Q: What does DFT-PBEsol give for Fe13Sn3 (space group Pm-3m)?
A: The unit cell volume (16 atoms) is 200.5 Å³.

Q: What does DFT-r2SCAN give for BiCa2Na2Sb (space group P4mm)?
A: The unit cell volume (Z = 1) is 214.1 Å³ and the volume per atom is 35.69 Å³.

Task: estimate the DFT-r2SCAN result for HfZrC2 (space group Cm).
Answer: unit cell volume (24 atoms) 306.2 Å³

Task: estimate the r2SCAN+rVV10 result for AgNb6Pt (space group Pm-3).
Answer: unit cell volume 141.2 Å³ and number of formula units Z 1

Q: What does rSCAN give for CHfTeZr (space group P-6m2)?
A: The unit cell volume (Z = 2) is 142.4 Å³ and the volume per atom is 17.80 Å³.

Q: What does DFT-PBEsol give for CdO12Se4Zn3 (space group P-1)?
A: The unit cell volume is 236.8 Å³ and the number of formula units Z is 1.

Task: estimate the r2SCAN+U result for Ba2In2O5 (space group Ima2).
Answer: unit cell volume (Z = 4) 613.4 Å³

Task: estimate the DFT-r2SCAN result for Zr2S (space group Cmcm).
Answer: unit cell volume 245.2 Å³ and number of atoms in the cell 12

Q: What does DFT-PBEsol give for Al8As4In2P5Sb (space group Cm)?
A: The unit cell volume is 942.2 Å³, the number of formula units Z is 2 and the volume per atom is 23.55 Å³.

Task: estimate the DFT-r2SCAN result for ScIr2Sn2 (space group Pmmn).
Answer: unit cell volume (10 atoms) 193.1 Å³

Q: What does DFT-PBE give for HfS6SnZr (space group P3m1)?
A: The unit cell volume is 196.4 Å³ and the number of atoms in the cell is 9.

Q: What does DFT-PBEsol give for Mn4N (space group Pm-3m) (remark: doubtful)?
A: The unit cell volume is 50.21 Å³ and the number of atoms in the cell is 5.

Q: What does GFN1-xTB (tight binding) give for Bi8Te9 (space group R-3m)?
A: The unit cell volume (hexagonal axes, Z = 3) is 1566 Å³.

Task: estimate the rVV10 result for Nb3SSe7Ti (space group P3m1).
Answer: unit cell volume 267.3 Å³ and number of formula units Z 1

Task: estimate the DFT-r2SCAN result for Ba13Au14Bi14 (space group P-3m1).
Answer: unit cell volume (41 atoms) 1350 Å³

Q: What does DFT (LDA) give for Cd2Hg2STe3 (space group P3m1)?
A: The unit cell volume is 248.6 Å³ and the number of atoms in the cell is 8.

Task: estimate the DFT-r2SCAN result for CsGeS5Ta (space group P-1).
Answer: unit cell volume 439.9 Å³ and number of formula units Z 2

Q: What does DFT-r2SCAN give for Lu2S3 (space group R-3c)?
A: The unit cell volume (hexagonal axes, Z = 6) is 713.6 Å³.

Q: What does r2SCAN+rVV10 give for BaSe12Sr3Zr4 (space group Pm)?
A: The unit cell volume is 522.8 Å³ and the number of formula units Z is 1.

Q: What does DFT-r2SCAN give for GaMoN5Zr2 (space group P1)?
A: The unit cell volume is 883.4 Å³ and the number of atoms in the cell is 72.

Q: What does r2SCAN+SOC give for AgCa (space group Cmcm)?
A: The unit cell volume (Z = 4) is 214.4 Å³.

Task: estimate the DFT-r2SCAN result for Al3Ge2LiNa6O12 (space group Pc).
Answer: unit cell volume (48 atoms) 602.4 Å³

Task: estimate the DFT-PBEsol result for MoP3TaW (space group Cm).
Answer: unit cell volume (12 atoms) 175.2 Å³ and volume per atom 14.60 Å³

Task: estimate the DFT-r2SCAN result for MgTe (space group P4_2/mnm).
Answer: unit cell volume (Z = 4) 281.8 Å³